Simulation summary

fcc ScH<sub>2</sub> by DFT-PBEsol -> unit cell volume (12 atoms) 105.5 Å³
ScGe<sub>2</sub>SbSe<sub>5</sub> (P3m1, no. 156) by optB88-vdW -> unit-cell volume 239.4 Å³, number of atoms in the cell 9, volume per atom 26.60 Å³
InAl<sub>3</sub>P<sub>4</sub> (Cm, no. 8) by r2SCAN+D4 -> cell volume V 343.3 Å³, number of formula units Z 2
MgTiZn2 (P4/mmm) by DFT-r2SCAN -> unit cell volume (4 atoms) 64.60 Å³, volume per atom 16.15 Å³